Calculated properties

aluminum arsenide, diffusion of interstitial Mn, zinc-blende, charge state +2, unpaired electrons: 5 / r2SCAN meta-GGA / activation energy for 3D migration 0.90 eV
indium(III) oxide, vacancy-mediated O self-diffusion, bixbyite, charge state +2 / HSE06 hybrid DFT (remark: not checked against measurements) / migration barrier for a second-nearest-neighbor hop of 2.83 Å 1.17 eV
MgO, Au migration by the interstitial mechanism, rock-salt, charge +1 / RPA+ on r2SCAN's orbitals (remark: this method missed its lab check) / activation energy for 3D migration 0.34 eV
hexagonal molybdenum disulphide (P6_3/mmc), diffusion of interstitial vanadium, bulk 2H, charge state +2, unpaired electrons: 3 / r2SCAN meta-GGA (remark: r2SCAN's barrier changed by -0.14 eV from the smaller supercell to the larger, so it may not be converged in the cell's size) / E_mig within the (0 0 1) plane 1.30 eV
ZnO, S migration by the interstitial mechanism, wurtzite, charge 0 / r2SCAN meta-GGA (remark: this method missed its lab check) / activation energy for 3D migration 0.77 eV
cubic boron arsenide (F-43m), diffusion of interstitial Mn, zinc-blende, charge state +1, unpaired electrons: 4 / HSE06 hybrid DFT / migration barrier for 3D diffusion 1.54 eV
cubic yttria (Ia-3), diffusion of interstitial Ti, bixbyite, charge state +2, unpaired electrons: 2 / HSE06 hybrid DFT / migration barrier for 3D diffusion 2.07 eV
SiC (F-43m), N migration by the vacancy mechanism, 3C, on C's site, paired with a vacancy of C, charge +2, unpaired electrons: 1 / r2SCAN meta-GGA / migration barrier for 3D diffusion 4.55 eV / highest transition state energy for dopant hopping 4.35 eV
cubic zinc(II) selenide (F-43m), V_Zn-mediated Cu_Zn diffusion, zinc-blende, charge state -3 / HSE06 hybrid DFT (remark: The guest and the vacancy have formal charges of one sign, so they may repel, and be kept together only by the definition) / migration barrier for 3D diffusion 1.21 eV / highest transition state energy for dopant hopping 0.97 eV
orthorhombic strontium lutetium oxide (Cmcm), vacancy-mediated O self-diffusion, ion charge: -2, path: the easiest / r2SCAN on a learned potential's paths / migration barrier 1.34 eV
Ti3GaC2 MAX phase, vacancy-mediated Ti self-diffusion, path: the easiest / r2SCAN on a learned potential's paths / migration barrier 3.50 eV
zinc sulphide, diffusion of interstitial He, zinc-blende, charge state 0 / RPA+ on HSE06's orbitals (remark: this method missed its lab check) / activation energy for 3D migration 0.72 eV